First-principles data

With r2SCAN+D3(BJ), we obtain for CaCdV2O7 (calcium cadmium vanadium oxide) (C2) a cell volume V (Z = 2) of 312.5 Å³.
With DFT-r2SCAN, we obtain for Bi2CuMnO6 (bismuth copper manganese oxide) (P1) a cell volume V (Z = 1) of 120.4 Å³.
Calculations on lead silicofluoride (R-3m) with DFT-r2SCAN yield a cell volume V (hexagonal axes, 24 atoms) of 289.2 Å³.
Calculations on Ni6GeSi2 (P-62m) with DFT-HSE06 (remark: doubtful: it relaxed to a cell whose proportions differ from the given one's by over 8%) yield a cell volume V (Z = 1) of 100.4 Å³ and a volume per atom of 11.16 Å³.
With DFT-r2SCAN, we obtain for RbTiO2F (Pmm2) a cell volume V of 79.25 Å³ and a number of formula units Z of 1.
With PET-OMAD-S (machine-learned potential), we obtain for In6P4AsSb (P3m1) a cell volume V of 327.1 Å³, a number of formula units Z of 1 and a volume per atom of 27.26 Å³.
Calculations on Mg2NiPt9 intermetallic (P4/mmm) with DFT-r2SCAN yield a cell volume V of 178.3 Å³ and a number of formula units Z of 1.
With rev-vdW-DF2, we obtain for silicon(IV) iodide (I-42m) a cell volume V of 430.1 Å³, a number of atoms in the cell of 10 and a volume per atom of 43.01 Å³.